Calculated properties

According to DFT-r2SCAN, HfAlGe (space group Cmcm) (-1.5% biaxial strain in the (001) plane) has a distance from hafnium to the furthest atom in its first coordination sphere of 3.264 Å and a perpendicular strain ε⊥ along the (001) normal of 1.437 %.